DFT results

According to r²SCAN, rhombohedral Ca3RhO6 (space group R-3, rhombohedral) has a vibrational entropy S_vib at T = 50 K of 8 J/(mol K), a vibrational entropy S_vib at T = 100 K of 40 J/(mol K), a vibrational entropy S_vib at T = 200 K of 120 J/(mol K), a vibrational entropy S_vib at T = 298 K of 192 J/(mol K), a vibrational entropy S_vib at T = 600 K of 345 J/(mol K) and a vibrational entropy S_vib at T = 1000 K of 467 J/(mol K).